When K2Se5 in C2/m is calculated with PET-MAD-S 1.6 (machine-learned potential), the conventional cell volume is 410.9 Å³ and the number of atoms in the cell is 14.
When Rb5NdO4 in Pbca is calculated with r²SCAN, the cell volume V (80 atoms) is 2055 Å³ and the volume per atom is 25.69 Å³.
When Be12Pt in I4/mmm is calculated with r²SCAN, the unit cell volume (26 atoms) is 218.4 Å³ and the volume per atom is 8.401 Å³.
We ran r²SCAN on TiSi in Cmcm and found that its unit cell volume (8 atoms) is 118.0 Å³.
We ran MS-B86bl on SrCd6Zn2Ag2 in Amm2 and found that its volume of the conventional unit cell (Z = 2) is 481.4 Å³.
When La6In2Sb in P-62m is calculated with r²SCAN, the conventional cell volume (9 atoms) is 314.0 Å³.
When Ti8ZnSb2 in C2/m is calculated with PBEsol, the conventional cell volume (Z = 2) is 375.1 Å³ and the volume per atom is 17.05 Å³.
We ran PET-OMAD-S (machine-learned potential) on TaCu3Al2 in P63/mmc and found that its cell volume (12 atoms) is 161.6 Å³ and its volume per atom is 13.46 Å³.
When Na2PdAuPb2 in F222 is calculated with r²SCAN, the cell volume V is 557.9 Å³ and the number of formula units Z is 4.
When ZnIn2SiN4 in I-42m is calculated with PBEsol, the volume of the unit cell (Z = 2) is 202.7 Å³ and the volume per atom is 12.67 Å³.
When Ti4CrGe3 in I4/mcm is calculated with r²SCAN, the volume of the unit cell (32 atoms) is 492.2 Å³.
When NiZnC6N6 in Fm-3m is calculated with PET-OMat-S (machine-learned potential), the unit cell volume is 1123 Å³ and the number of formula units Z is 4.